monoclinic TlTi₂BaO₆ (Cm) by SevenNet-l3i5 (machine-learned potential) => lowest optical phonon at the zone centre (negative if imaginary) 56.94 cm⁻¹
monoclinic NbMnTlTe₃ (P2₁/m) by r2SCAN+rVV10 => nearest neighbours (Mn–Te) 2.65 Å, nearest neighbours (Nb–Te) 2.84 Å, nearest neighbours (Tl–Te) 3.34 Å
CaWO4 (P2/c) by r2SCAN meta-GGA => strongest infrared line 582 cm-1, strongest infrared line's intensity 1299 km/mol, total infrared intensity 5086 km/mol, highest polar longitudinal frequency 926 cm-1
hexagonal ZnLa₂Si₃ (P6̄m2) by r2SCAN meta-GGA => interband ε2 (3 eV) 12, interband ε2 (5 eV) 9.3